{"formula": "yttrium platinum antimonide", "sg": "No. 216", "xc": "r2SCAN", "magnetic moment [μB per formula unit]": 0.00}
{"formula": "Rb₂NaUCl₈", "sg": "No. 10", "xc": "r2SCAN+U", "total magnetic moment per formula unit [μB]": 1.00}
{"formula": "BaCoO₂", "sg": "No. 152", "xc": "r2SCAN+U", "magnetic moment [μB/formula unit]": 0.00}
{"formula": "TaGe", "sg": "No. 63", "xc": "r2SCAN", "magnetic moment [μB per formula unit]": 0.00}
{"formula": "Hf₃Co₂Si₃", "sg": "No. 63", "xc": "r2SCAN", "remark": "the magnetic order is undecided", "total magnetic moment [μB per formula unit]": 1.31}
{"formula": "Ru2FeGa", "sg": "P4/mmm", "xc": "r2SCAN", "total spin moment per formula unit [μB]": 0.00}
{"formula": "filled skutterudite CaFe₄Sb₁₂", "xc": "PBE+U", "remark": "in its own antiferromagnetic order", "net magnetic moment per formula unit [μB]": 0.00}
{"formula": "RbMg2As2H", "sg": "P3m1", "xc": "r2SCAN", "magnetic moment per formula unit [μB]": 0.00}
{"formula": "Na₂LiPr₃Cl₁₂", "sg": "No. 143", "xc": "r2SCAN+rVV10", "remark": "4f moments left out", "total spin moment [μB per formula unit]": 0.00}
{"formula": "Fe₃As", "sg": "No. 194", "xc": "r2SCAN", "magnetic moment [μB/formula unit]": 8.20}
{"formula": "Li2GeAs", "sg": "R-3m", "xc": "r2SCAN", "net magnetic moment [μB per formula unit]": 0.00}
{"formula": "LaAsO₃", "sg": "No. 11", "xc": "r2SCAN", "magnetic moment [μB/formula unit]": 0.00}
{"formula": "La(CN₂)Br", "sg": "No. 11", "xc": "r2SCAN", "total magnetic moment [μB/formula unit]": 0.00}
{"formula": "MgAl2Se4", "sg": "R-3m", "xc": "r2SCAN", "net magnetic moment per formula unit [μB]": 0.00}
{"formula": "LaRh₃Ge₂", "sg": "No. 194", "xc": "r2SCAN", "net magnetic moment [μB per formula unit]": 0.00}
{"formula": "BaMnSnSb", "sg": "No. 63", "xc": "HSE06", "remark": "another spin order may be lower", "net magnetic moment [μB per formula unit]": 4.56}